DFT results

Mn3Si4O12 [No. 2] / r2SCAN+U+rVV10 / bulk modulus B0: 76 GPa